Computed values

Formula, Space group, Functional, Remark, Result
TiH2Se4, #4, r2SCAN+D4, -, conventional cell volume (Z = 2) 289.4 Å³
Rb2ZrCl8, C2/m, r2SCAN+rVV10, -, conventional cell volume (22 atoms) 694.8 Å³; volume per atom 31.58 Å³
NbPt, #10, PBEsol, -, conventional cell volume (6 atoms) 95.26 Å³; volume per atom 15.88 Å³
MnNiSi, #62, r2SCAN, -, conventional cell volume (12 atoms) 143.6 Å³; volume per atom 11.97 Å³
W6Co16Si7, #225, r2SCAN, -, conventional cell volume 1329 Å³; number of atoms in the cell 116
LaYGa2, #38, LDA, -, conventional cell volume (Z = 2) 194.8 Å³; volume per atom 24.35 Å³
Mg2FeRu3Os2Si8, #2, r2SCAN+rVV10, -, conventional cell volume (32 atoms) 439.7 Å³
Sr2S3, #2, HSE06, -, conventional cell volume (Z = 1) 130.5 Å³
CsKIn2O2, #8, PBEsol, -, conventional cell volume 299.0 Å³; number of formula units Z 2
CsCuS2, Immm, r2SCAN, -, conventional cell volume 449.0 Å³; number of atoms in the cell 16
Cd2HgSeTe2, #156, PET-MAD-S 1.6 (machine-learned potential), -, conventional cell volume (6 atoms) 199.6 Å³
RhIn2, #140, r2SCAN, doubtful: the cell's symmetry or starting geometry may have kept it from a lower structure, conventional cell volume (12 atoms) 242.8 Å³
Hf3Ti5Zn2, Amm2, PBEsol, doubtful: it relaxed to a cell whose proportions differ from the given one's by over 8%, conventional cell volume (20 atoms) 348.7 Å³; volume per atom 17.44 Å³
ordered Sn0.25Ge0.75, #12, PET-OMat-S (machine-learned potential), -, conventional cell volume 430.7 Å³; number of atoms in the cell 16
CuIn, #123, PET-OMat-S (machine-learned potential), -, conventional cell volume (Z = 1) 35.21 Å³
Cd2Zn4STe5, #8, PBEsol, -, conventional cell volume (Z = 2) 680.4 Å³; volume per atom 28.35 Å³